Computed values

Task: estimate the r²SCAN result for Y2PSe in R-3m.
Answer: volume-normalised absorption cross-section of a small spherical particle in water over 400–700 nm 9.3 μm²/μm³ and volume-normalised absorption cross-section of a small spherical particle in water over 700–1350 nm 25 μm²/μm³

Task: estimate the TM result for Cu3AsSe4 in I-42m.
Answer: volume per atom 21 Å³ per atom

Task: estimate the r²SCAN result for Zr₃Ga₃Al₂ in Pmmm, orthorhombic.
Answer: volume per atom 18 Å³ per atom

Q: What does r²SCAN+D4 give for NdB in Cmcm?
A: The exfoliation energy per unit area is 85.7 meV/Å² and the non-dispersion part of the exfoliation energy is 76.57 meV/Å².

Task: estimate the GGA-PBEsol result for LiBeAs in P4/nmm, tetragonal.
Answer: softest optical mode frequency at q = 0 (negative if unstable) 113.2 cm-1, orientation-averaged phonon thermal conductivity at 300 K 9.969 W/(m·K), κph(300 K) perpendicular to the c axis 12.41 W/(m·K), lattice thermal conductivity parallel to c (300 K) 5.084 W/(m·K) and mean κ_lat of the monoisotopic crystal at T = 300 K 9.991 W/(m·K)

Q: What does HSE06 give for the (001) surface of CsCuBr3 in C2221 (ending in half a plane of CsBr over Br, from the bulk band edges)?
A: The surface ionization energy is 7.0 eV.

Q: What does r²SCAN+rVV10 with HSE06 band edges give for the point defect Cr_Ge in delta-GeS₂ (remark: further charges may be stable)?
A: The ZPL position for hole capture by a center of charge -1 is 2.04 eV.

Task: estimate the GGA-PBEsol result for ZnTa₂O₆ in C2/m, monoclinic.
Answer: Debye temperature (elastic) 352.0 K